DFT results

When SnMnCaO4 (Imma, no. 74) is calculated with r2SCAN+U, the computed least direct gap is 1.07 eV.
We ran PBEsol, with HSE06's band energies on GaZn2CuTe4 (I-42m, no. 121) (remark: not converged) and found that its momentum relaxation time of electrons is 150 fs, its electron mobility from full matrix elements, along the best axis is 2100 cm²/(V s), its electron mobility in the basal plane, where the crystal is tetragonal, trigonal or hexagonal is 2100 cm²/(V s), its weighted electron mobility, the mobility times the density-of-states mass to the power 3/2 is 82 cm²/(V s) and its electron mobility along c, where the crystal is tetragonal, trigonal or hexagonal is 2000 cm²/(V s).
When Rh2YGe2 (P4/nmm, no. 129) is calculated with r²SCAN, the field gradient Vzz (Y) is 2.32 ×10²¹ V/m² and the field gradient's asymmetry (Y) is 0.00.
When MgAsS3 (C2/m, no. 12) is calculated with r2SCAN+rVV10, the hole mass (at 7° from the normal to the bc plane) is 1.3 m_e, the hole mass (along b) is 1.5 m_e and the hole mass (at 7° from c) is 2.8 m_e.
In experiments on InSb (F-43m), the formation enthalpy is -30.5 kJ/mol, or -0.158 eV/atom (298.15 K). When zinc-blende InSb is calculated with BEEF-vdW, the formation energy is -0.1 eV per atom.
We ran r²SCAN on NiAg2Ir (I4/mmm, no. 139) (on the lattice of IrCo2Ni) and found that its density of states within about 0.2 eV of the Fermi level is 1.077 states/eV per atom, its mean Fermi velocity is 2.758 10⁵ m/s, its spin polarisation near the Fermi level is -34.51 % and its largest spin moment on one atom is 0.305 μB.
We ran r2SCAN+rVV10 on V2O5 (Pnma, no. 62) and found that its shear modulus is 36 GPa and its Young's modulus is 88 GPa.
Experiment gives GaLaO3 (perovskite, Pnma) a density of 7.208 g/cm³ (from unit-cell volume). We ran r²SCAN on cubic GaLaO3 and found that its energy above hull is 40 meV/atom, its cohesive energy is 5.98 eV/atom and its density is 7.31 g/cm³.
When Cr2Mo3 (P4/mmm, no. 123) (+2.4% uniaxial strain along [001]) is calculated with LDA, the density of states within about 0.2 eV of the Fermi level is 0.697 states/eV per atom.
We ran MACE-MPA-0 (machine-learned potential) on AlNiCrTi (F-43m, no. 216) (-2.4% uniaxial strain along [001]) and found that its energy relative to the unstrained cell is 4.178 meV/atom and its uniaxial stress, positive in tension is -4.381 GPa.
When Cd4Pd2GaAl (P-6m2) (-2.4% biaxial strain in the (0001) plane) is calculated with r²SCAN, the lattice constant a is 4.295 Å, the lattice constant c is 8.979 Å, the density is 8.788 g/cm³, the mean distance to the nearest neighbour is 2.664 Å, the shortest distance from Pd to its first shell of neighbours is 2.480 Å and the longest distance from Pd to its first shell of neighbours is 2.955 Å.
When ZrSe2 (R-3m, no. 166) (at 300 K) is calculated with r2SCAN+rVV10, the frequency below which heat is carried in 100 nm grains (50%) is 59 cm-1 and the frequency below which heat is carried in 100 nm grains (90%) is 155 cm-1.
We ran r2SCAN+U+rVV10 on C4H4Mn3O10P2 (P-1, no. 2) and found that its other spins edge below the valence band top is 0.37 eV and its other spins edge above the conduction band bottom is 0.23 eV.
We ran r2SCAN+rVV10 on C27H29NO6S (P1, no. 1) and found that its mean Bader charge (C) is 0.14 e, its mean Bader charge (H) is 0.07 e, its mean Bader charge (O) is -1.21 e, its mean Bader charge (N) is -1.11 e and its mean Bader charge (S) is 2.59 e.
When Fe3MnCa4O10 (P2_1/c, no. 14) is calculated with r2SCAN+U, the energy above hull is 3 meV/atom and the density is 4.04 g/cm³.
When PdCu3K2F12 (C2, no. 5) is calculated with r2SCAN+U, the nearest neighbours (Cu–F) is 1.89 Å, the nearest neighbours (Pd–F) is 1.92 Å and the nearest neighbours (K–F) is 2.74 Å.